Simulation summary

[rSCAN] CaPt2Al (space group P4/mmm, tetragonal) (remark: doubtful: it includes the strain energy of another functional's geometry): formation enthalpy = -0.9 eV per atom
[DFT (r2SCAN)] Rb2NaNpF6 (space group P-1, triclinic): elastic constant C11 = 53.8 GPa, elastic constant C12 = 21.3 GPa, elastic constant C13 = 30.1 GPa, elastic constant C22 = 54.3 GPa, elastic constant C23 = 30.1 GPa, elastic constant C33 = 57.0 GPa
[hybrid DFT (HSE06)] cubic antiperovskite Ba3SnO: computed SOC-corrected band gap = 0.00 eV
[HSE12s] Ba5In (space group P4/mmm, tetragonal): computed band gap Eg = 0.0 eV